| Crystal | Space group | System | Method | Result | observed |
|---|---|---|---|---|---|
| LiBaSF | P4/nmm, #129 | - | PBEsol, harmonic | minimum PBEsol ω_opt at Γ (< 0 if imaginary) 81 cm-1; PBEsol wavenumber of the highest mode at q = 0 with no LO-TO correction 438 cm-1; lowest phonon frequency at cell-doubling q-points (PBEsol, negative if imaginary) 42 cm-1; PBEsol minimum phonon frequency ω_min (negative if imaginary, otherwise set to 0) 0 cm-1; ω_max (PBEsol phonons) 449 cm-1; mean vibrational frequency calculated with the PBEsol functional 217 cm-1 | - |
| BaNH | I4mm, #107 | - | GW (G0W0 from HSE06) | computed band gap 3.47 eV | - |
| Al3Sb2As | I-4m2 | - | PBEsol+D3(BJ) | atomic volume 26.2 A^3/atom | - |
| Li2PdCl6 | C2 | (100) surface | HSE06, with the vacuum from r2SCAN+rVV10 | surface ionization energy I from DFT-HSE06 8.69 eV; surface HSE06 electron affinity 6.23 eV | - |
| NaN3 | R-3m | started as R-3m | DFT-PBEsol | enthalpy of formation -0.18 eV per atom | formation enthalpy 21.71 kJ/mol (298 K) |
| AgIrO2 | R-3m, #166 | - | DFT-r2SCAN | clamped-ion dielectric permittivity ε(∞) 10.61 | - |
| ordered AgIn0.5Ga0.5Te2 | I-4, #82 | - | PET-OMAD-S (machine-learned potential) | atomic volume 31.6 A^3/atom | - |
| Rb2Te2 | P-62m, #189 | - | r2SCAN+rVV10 | computed band gap 0.70 eV | - |